Calculated properties

Within r²SCAN, CuScYZn in F-43m is found to have an electronic density of states at the Fermi level N(E<sub>F</sub>) of 0.71 per eV per atom.
Within LDA, ordered CdSn<sub>0.5</sub>Ge<sub>0.5</sub>As<sub>2</sub> in I-42m is found to have a formation enthalpy of 0.0 eV/atom.
Within r²SCAN, Rh<sub>2</sub>Sn<sub>2</sub>Zn in P4/mbm is found to have a Rh-site V<sub>zz</sub> of -3.28 ×10²¹ V/m², a Rh quadrupolar asymmetry parameter η<sub>Q</sub> of 0.40, a Zn-site V<sub>zz</sub> of 9.77 ×10²¹ V/m², a Zn quadrupolar asymmetry parameter η<sub>Q</sub> of 0.00, a magnitude of the Zn quadrupole coupling constant of 28.8 MHz and a highest pure quadrupole resonance frequency of zinc of 8.65 MHz.
Rh5IrGa6 in Immm was studied in r²SCAN, where its CIE 1976 lightness equals 74, its colour parameter a* equals -3, its b* value equals -1 and its C*<sub>ab</sub> equals 3.
Ba<sub>3</sub>MnS<sub>6</sub>Y in R-3c was studied in r2SCAN+rVV10, where its average Bader charge of Ba equals 1.48 e, its average Bader charge of Y equals 1.99 e, its average Bader charge of Mn equals 1.32 e and its average Bader charge of S equals -1.29 e.
Ca<sub>3</sub>Ge<sub>4</sub>La<sub>3</sub> in Amm2 was studied in r²SCAN, where its mass density equals 4.93 g/cm3, its signed distance to the hull of all other phases (positive above) equals 34 meV/atom, its energy of cohesion equals 4.19 eV/atom and its electronic density of states at the Fermi level N(E<sub>F</sub>) equals 0.39 per eV per atom.
SnTi<sub>2</sub> in P6<sub>3</sub>/mmc was studied in PBEsol, where its lowest q = 0 optical phonon frequency ν<sub>opt</sub> (minus sign if imaginary) equals 66.27 1/cm.
ZnTiF<sub>6</sub> (zinc fluorotitanate) in R-3 was studied in r²SCAN, where its Fröhlich effective mass for holes equals 3.4 m_0 and its electron Fröhlich mass equals 11 m_0.